formula, symmetry, system, theory, remark, result
SrCrO₄, I4₁/a, point defect La_{Sr}, r2SCAN with HSE06 band edges, further charges may be stable, zero phonon line (hole capture at charge 0) 2.79 eV; relaxation energy (hole capture at charge 0) 0.88 eV; mean phonon energy (hole capture at charge 0) 78 meV; lower bound on the Huang Rhys factor (hole capture at charge 0) 11.4; classical barrier to nonradiative capture (hole capture at charge 0) 1.03 eV; emission peak if radiative (hole capture at charge 0) 1.91 eV
CdAlSbS, R3m, point defect V_{Cd}, r2SCAN+rVV10 with HSE06 band edges, further charges may be stable, zero phonon line (electron capture at charge -1) 0.43 eV; relaxation energy (electron capture at charge -1) 0.55 eV; mean phonon energy (electron capture at charge -1) 26 meV; lower bound on the Huang Rhys factor (electron capture at charge -1) 21.1; classical barrier to nonradiative capture (electron capture at charge -1) 0.01 eV